With r2SCAN+rVV10, we obtain for orthorhombic Cs₂RbBiO₄ in Pmmn a magnetic moment per formula unit of 0.00 μB.
Calculations on spinel ZnGa₂O₄ with DFT-r2SCAN yield a net magnetisation per formula unit of 0.00 Bohr magnetons.
With r2SCAN+rVV10, we obtain for tetragonal Al₂SnTe in I4̄2d a net magnetisation of 0.00 μB per formula unit.
With r2SCAN+rVV10, we obtain for orthorhombic CuTi₂SbO₆ in Cmmm a magnetic moment of 0.61 μB per formula unit.